First-principles data

formula; symmetry; method; remark; result
Rb2AgTaTe4; Fddd; r2SCAN+rVV10; -; magnetic moment 0.00 μB per formula unit
TiRe2O6; C2/m; r²SCAN; -; net moment 0.00 μB/formula unit
Th3Rh3Bi4; I-43d; GGA-PBE; -; total magnetic moment per formula unit 0.00 μB
CoAg3Cu2; C2/m; GGA-PBEsol; another spin order may be lower; total spin moment per formula unit 1.52 μB
Heusler FeCo2Ge; -; vdW-DF-cx; -; magnetic moment 5.33 μB/formula unit
Mo2InGaO8; Imm2; HSE12; another spin order may be lower; net moment 2.00 μB/formula unit
Mn4AlSnGe; I4/mmm; r²SCAN; the magnetic order is undecided; magnetic moment per formula unit 0.00 μB
Re3S3Se2Te; P3m1; rVV10; another spin order may be lower; total spin moment 0.86 μB per formula unit